| formula | space group | system | functional | result |
|---|---|---|---|---|
| HfGeSi2O8 | Immm, No. 71 | - | r²SCAN | unit-cell edge length a 5.758 angstrom; b-axis length 6.151 angstrom; lattice parameter c 6.356 angstrom |
| ScPt2Zn3 | P6/mmm, No. 191 | under biaxial strain of +0.5% in the (0001) plane | r²SCAN | unit-cell edge length a 5.128 angstrom; lattice parameter c 4.272 angstrom; mass density 10.77 g/cc; ⟨dNN⟩ 2.642 angstrom; shortest Sc nearest-neighbour distance 2.961 angstrom; largest Sc–ligand distance in the first coordination shell 2.961 angstrom |
| InSbTe2 | P4/mmm, No. 123 | - | r²SCAN | unit-cell edge length a 4.445 angstrom; lattice parameter c 6.267 angstrom; mass density 6.596 g/cc; ⟨dNN⟩ 3.134 angstrom |
| YBa2Ag3O6 | P4/mmm | at 16 GPa | r²SCAN | unit-cell edge length a 3.952 angstrom; lattice parameter c 11.46 angstrom; mass density 7.265 g/cc; ⟨dNN⟩ 2.145 angstrom; shortest Ag nearest-neighbour distance 1.947 angstrom; largest Ag–ligand distance in the first coordination shell 1.978 angstrom |